the study of a defect (r²SCAN, along one configuration coordinate) gives the point defect Sr_Y in M'-type TaYO₄ a width of the defect's emission band at half its height, at 300 K of 0.74 eV and a defect's Huang-Rhys factor of 21.6.